DFT results

CuBiS2 (Fdd2, No. 43), (100) face, 3.8 Å film by r2SCAN => valence band maximum below the vacuum level 4.36 eV
BaSiSe3 (C2/m, No. 12), (001) face, 5.3 Å film by r2SCAN => valence band maximum below the vacuum level 5.44 eV
ZnInAsSe (R3m, No. 160), (11-20) face by r2SCAN => valence band maximum below the vacuum level 5.40 eV
CaMnGe (P4/nmm, No. 129), (001) face, top layer Ca, then Ge, from the bulk band edges by r2SCAN => valence band maximum below the vacuum level 2.26 eV
Sr3Fe2WO9 (C2/m, No. 12), (001) face, top layer a half-occupied layer of Fe2O2, then O, from the bulk band edges by r2SCAN+U => valence band maximum below the vacuum level 5.12 eV
Ag2GaAlO4 (P-3m1, No. 164), (10-11) face, top layer a half-occupied layer of Ga, then O, from the bulk band edges by r2SCAN => valence band maximum below the vacuum level 5.07 eV
MgCd4S5 (R3m, No. 160), (01-120) face, top layer MgCd4S5, then MgCd4S5, from the bulk band edges by r2SCAN+rVV10 => valence band maximum below the vacuum level 6.23 eV
PdCl2, neutral Pd vacancy in a sheet, 36-atom cell by HISS (remark: doubtful) => valence band maximum below the vacuum level 8.39 eV